First-principles data

tetragonal Hf-Zr-Zn compound HfZr₃Zn₂ in P4mm by r²SCAN -> cell volume V 121.1 Å³, number of formula units Z 1
hexagonal Zr₃ReAl₃Si₂ (zirconium rhenium aluminum silicide) in P6̄2m by SevenNet-l3i5 (machine-learned potential) -> unit cell volume (9 atoms) 156.9 Å³
tetragonal MgNb₂O₆ (magnesium niobate) in P4₂/mnm by r²SCAN -> volume of the unit cell 205.4 Å³, number of atoms in the cell 18
B2 IrLu in Pm3̄m by PET-OMat-S (machine-learned potential) -> cell volume V 37.72 Å³, number of formula units Z 1, volume per atom 18.86 Å³
monoclinic Rb₂YNpTe₄ (rubidium yttrium neptunium telluride) in P2/m by r2SCAN+rVV10 -> unit-cell volume (Z = 1) 302.6 Å³
orthorhombic La₂CuGe₆ (lanthanum copper germanide) in Amm2 by r²SCAN -> unit cell volume (Z = 2) 386.6 Å³, volume per atom 21.48 Å³
tetragonal NaLaTi₂O₆ (sodium lanthanum titanate) in I4̄2m by SevenNet-0 (machine-learned potential) -> cell volume (Z = 2) 235.6 Å³, volume per atom 11.78 Å³
monoclinic HfO₂HCl in C2/m by HSE06 -> unit cell volume 581.2 Å³, number of atoms in the cell 40, volume per atom 14.53 Å³